First-principles data

Q: What does r2SCAN give for HfNiSrS₃ [No. 11]?
A: The formation energy per atom is -1.7 eV/atom.